First-principles data

PdPtP4 (P21/c) by derived from perturbation theory for the dielectric response (r2SCAN) => maximum refractive index n over all polarization directions 4.68, average Born effective charge of Pd -2.77 e
TaO2F (Pmma) by derived from perturbation theory for the dielectric response (r2SCAN) => maximum refractive index n over all polarization directions 2.15, largest principal Born effective charge of Ta 9.08 e
Ra2ZrSe4 (Pbam) by derived from perturbation theory for the dielectric response (r2SCAN) => maximum refractive index n over all polarization directions 2.67, largest principal Born effective charge of Zr 7.62 e
GeSb2Se4 (R-3m) by derived from perturbation theory for the dielectric response (r2SCAN) => maximum refractive index n over all polarization directions 5.23, average Born effective charge of Ge 5.15 e
NaBiSe2 (I4_1/amd) by derived from perturbation theory for the dielectric response (r2SCAN) => maximum refractive index n over all polarization directions 5.01, average Born effective charge of Bi 7.95 e
Li3NbOCl5 (Cmmm) by derived from perturbation theory for the dielectric response (r2SCAN) => maximum refractive index n over all polarization directions 2.06, largest principal Born effective charge of Nb 10.24 e
Pb2TeSe (R-3m) by derived from perturbation theory for the dielectric response (r2SCAN) => maximum refractive index n over all polarization directions 4.53, average Born effective charge of Pb 5.29 e
GeSb2Se3S (R3m) by derived from perturbation theory for the dielectric response (r2SCAN) => maximum refractive index n over all polarization directions 5.27, average Born effective charge of Ge 5.16 e
HfTe6Cl6 (Pbcm) by derived from perturbation theory for the dielectric response (r2SCAN) => maximum refractive index n over all polarization directions 3.16, largest principal Born effective charge of Hf 6.40 e
Mo2O6·H2O (R3) by derived from perturbation theory for the dielectric response (r2SCAN) => maximum refractive index n over all polarization directions 2.13, largest principal Born effective charge of Mo 10.00 e
cubic CaZrF6 (Fm-3m) by derived from perturbation theory for the dielectric response (r2SCAN) => maximum refractive index n over all polarization directions 1.38, largest principal Born effective charge of Zr 4.50 e
zirconium nitride iodide (ZrNI) (Cc) by derived from perturbation theory for the dielectric response (r2SCAN) => maximum refractive index n over all polarization directions 2.56, largest principal Born effective charge of Zr 7.13 e
TbBiTe3 (R-3m) by derived from perturbation theory for the dielectric response (r2SCAN) => maximum refractive index n over all polarization directions 4.03, average Born effective charge of Bi 5.24 e
Zr5Ti9S28 (P2/m) by derived from perturbation theory for the dielectric response (r2SCAN) => maximum refractive index n over all polarization directions 3.92, largest principal Born effective charge of Zr 9.55 e
PdRuAs2S2 (P2_1) by derived from perturbation theory for the dielectric response (r2SCAN) => maximum refractive index n over all polarization directions 5.12, average Born effective charge of Pd -1.40 e
TlTaO2I2 (P4/mmm) by derived from perturbation theory for the dielectric response (r2SCAN) => maximum refractive index n over all polarization directions 2.80, largest principal Born effective charge of Ta 9.69 e
Ta3O7F (Amm2) by derived from perturbation theory for the dielectric response (r2SCAN) => maximum refractive index n over all polarization directions 2.32, largest principal Born effective charge of Ta 9.79 e
divanadium pentoxide (V2O5) (P4/n) by derived from perturbation theory for the dielectric response (r2SCAN) => maximum refractive index n over all polarization directions 2.53, largest principal Born effective charge of V 8.08 e
K2PdP2 (Cmcm) by derived from perturbation theory for the dielectric response (r2SCAN) => maximum refractive index n over all polarization directions 3.13, average Born effective charge of Pd -0.23 e
Pb2PoSe (R-3m) by derived from perturbation theory for the dielectric response (r2SCAN) => maximum refractive index n over all polarization directions 5.06, average Born effective charge of Pb 5.63 e
RbInTe2 (I4/mcm) by derived from perturbation theory for the dielectric response (r2SCAN) => maximum refractive index n over all polarization directions 2.82, average Born effective charge of In 2.68 e